[r2SCAN+D4] gray As (R-3m): volume of the conventional unit cell (hexagonal axes, 6 atoms) = 132.4 Å³
[r2SCAN+rVV10] SiP (R-3m): volume of the conventional unit cell (hexagonal axes, 12 atoms) = 244.8 Å³
[rev-vdW-DF2] HfPtSe3Te (Pm, no. 6): volume of the conventional unit cell = 143.2 Å³, number of atoms in the cell = 6
[DFT (LDA)] potassium thallium selenide (KTlSe3) (Cmc21, no. 36): volume of the conventional unit cell (Z = 4) = 537.8 Å³